Br5KRb2Sn (Cmc21) by r2SCAN+rVV10 => energy above the ground-state hull 54 meV atom⁻¹, E_coh 3.07 eV/atom, calculated density 3.84 g/cm³, ΔE_f with SOC -1.569 eV/atom